Calculated properties

Within r2SCAN, Rh2Mn [Pnma] is found to have an average Bader volume of Mn of 10.3 Å³ and an average Bader volume of Rh of 15.4 Å³. A copper interstitial in CuBSe2 [Pna21] (in the growth that favours it most) was studied in r2SCAN with HSE06 band edges (remark: further charges may be stable), where its ΔEf(q = +1) with the Fermi energy at the VBM equals 1.25 eV and its ΔEf(q = 0) with the Fermi energy at the VBM equals 2.93 eV. Chlorine-site oxygen in NbSeCl3 [P2/c] (site 4g at 0.25 0.05 0.8) was studied in r2SCAN+rVV10 with HSE06 band edges, where its zero-phonon energy for hole capture at a centre of charge -1 equals 1.16 eV. GaAu8Sb2 [C2/m] was studied in r2SCAN, where its worst-axis ρ0λ equals 18.8 ×10⁻¹⁶ Ω m². In3Zn2La2 [Cmcm] was studied in r2SCAN, where its volume equals 25.6 Å3/atom. Within r2SCAN, AlZnNb [Imma] is found to have a volume of 15.2 Å3/atom. Within HSE06, GaLaOSe2 [Pca21] is found to have an electronic dielectric constant of 6.02, a refractive index (RI) of 2.45, an optical birefringence of 0.069, a reflectance R (hν < Eg) of 0.177 and an electronic polarisability of 16.5 Å³ per formula unit. Bi2NiMn6 [P-62m] was studied in HSE03 (remark: doubtful), where its spin polarisation in the vicinity of the Fermi level equals 20.59 %.